Calculated properties

Q: What does DFT-HSE06 give for Y₆S₅ (No. 12)?
A: The calculated band gap is 0.00 eV.

Task: estimate the DFT-HSE06 result for GaAl₂In₂BAs₆ (No. 8).
Answer: calculated band gap 0.85 eV